DFT results

Cu2CdGeTe4 in I-42m, at 0.5 GPa / HSE06 / calculated minimum direct band gap: 0.778 eV
InGeS3, neutral Ge-on-S antisite (site 3 of 3) in a sheet, 30-atom cell / HSE06 (remark: doubtful) / ionisation energy: 5.70 eV